## Sr3Pd2Zn3 (Cmcm)
r2SCAN results
permittivity at 633 nm (ε1): -6.9
permittivity at 633 nm (ε2): 13